rhombohedral HgTl3Na3Br8 (R-3m) | r2SCAN+rVV10 | energy above the convex hull 47 meV per atom | cohesive energy (E_coh) 2.71 eV atom⁻¹ | mass density 5.29 g cm⁻³ | heat of formation with spin-orbit effects included -1.139 eV atom⁻¹
CaMgZn2Al (I-4m2) | r2SCAN | G-modulus 26.2 GPa | elastic modulus 67.7 GPa | Poisson's ratio σ 0.29 | mass density 3.59 g cm⁻³ | hydrostatic bulk modulus 54.4 GPa | universal elastic anisotropy index 0.69
cubic GaNiW4S8 (F-43m) | HSE12s | V/N 17.0 Å³ per atom
tetragonal TiCu2Ag2S4 (I-42m) | r2SCAN (remark: signs depend on the cell's orientation) | piezo constant e14 -0.31 C/m² | piezo constant e36 -0.06 C/m²
tetragonal Ni4LaSi2(101) surface (I4/mcm), 10.3 Å film | r2SCAN | DOS within ~0.2 eV of EF 0.674 states/eV per atom
Ca4Rh (I41/amd) | r2SCAN | real part of the dielectric function at 633 nm -5.2 | ε″(633 nm) 6.4
hexagonal GaAuZr4N2 (P-6m2), neutral Ga-on-Zr antisite (site 1 of 2), 32-atom cell, from the pure elements | r2SCAN+SOC (remark: doubtful: it includes the strain energy of another functional's geometry) | formation energy 3.09 eV
monoclinic SrP3 (C2/m) | r2SCAN (remark: without LO-TO splitting) | top zone-centre optical mode 442 cm-1